hybrid DFT (HSE06) run on Rb2WSe4 [Pnma] finished: high-frequency relative permittivity = 4.55, index of refraction (n) = 2.13, refractive index anisotropy (Δn) = 0.090, sub-bandgap reflectance = 0.131, electronic polarizability = 29.8 Å³ per formula unit
an estimate of Ce³⁺'s light (r2SCAN+U ΔSCF and a learned potential's force constants, scaled to measurement) run on cubic Gd1 H6 Na1 Rb2 [Fm3̄m] finished: estimated Ce³⁺ 5d–4f photoluminescence (PL) energy = 1.87 eV
r2SCAN with spin–orbit coupling run on orthorhombic As1 P1 Ru1 [Pmn2₁], n-type carriers (remark: The undoped crystal's own electrons and holes change the coefficient by 10 μV/K or more up to 10¹⁸ per cm³ at 600 K and up to 10¹⁹ at 900 K, and the second set's often at heavier doping and lower temperature too. Those values, of which some even have their sign reversed, hang on the gap, and on giving electrons and holes the same relaxation time. r2SCAN usually makes a gap too narrow. HSE06 gives these bands a gap of 0.98 eV) finished: highest power factor normalised by the relaxation time at 300 K = 9.1 ×10¹⁰ W/(m K² s), highest power factor normalised by the relaxation time at 600 K = 27 ×10¹⁰ W/(m K² s), highest power factor normalised by the relaxation time at 900 K = 59 ×10¹⁰ W/(m K² s)
r2SCAN+rVV10 shifted to the HSE06 gap run on tetragonal Br7 In1 Mg2 Rb2 [I4/mmm] finished: photon energy at which the direct absorption coefficient reaches 1 μm⁻¹ = 4.83 eV, calculated energy difference ΔE (absorption onset minus band gap) = 0.47 eV, photon energy at which the direct absorption coefficient reaches 10 μm⁻¹ = 4.94 eV, direct absorption coefficient at 589 nm = 0.00 per μm, ideal solar cell efficiency η (thickness L = 0.5 μm, direct absorption) = 0.0 %
HSE06 with r2SCAN's spin-orbit shift run on monolayer cadmium iodide stacked on monolayer molybdenum disulfide finished: calculated bandgap of MoS₂ = 2.074 eV, calculated bandgap of CdI₂ = 3.116 eV
DFT (r2SCAN) run on tetragonal Ca2 Ge1 Ir2 Si1 [P4mm] finished: Ca 3d PDOS at EF (states/eV/Ca atom) = 0.54, Ir 5d PDOS at EF (states/eV/Ir atom) = 0.31, Ge 4s PDOS at EF (states/eV/Ge atom) = 0.051, Ge 4p PDOS at EF (states/eV/Ge atom) = 0.35, Si 3p PDOS at EF (states/eV/Si atom) = 0.32
r2SCAN+rVV10 run on Y5Sn2Bi2 [Cmce] finished: electronic density of states at the Fermi level N(EF) = 0.60 per eV per atom
DFT (r2SCAN) run on HfIr2Au [P4/mmm] finished: EFG asymmetry (Hf) = 0.00
r2SCAN+U run on Ca2VWO6 [P21/c] finished: abs(m_spin) on V (SOC) = 1.98 μB
DFT (r2SCAN) run on rhombohedral Al10 O16 Zn1 [R3m] finished: bulk modulus B0 = 212 GPa
DFT (r2SCAN) run on orthorhombic Ge1 Na1 O5 Sb1 [Pna2₁] finished: E(VB) − E(VB−1) = 0.00 eV
DFT (LDA) run on Cd5S2Se3 [C2], (100) surface, 14.2 Å film finished: surface electron affinity χ = 5.14 eV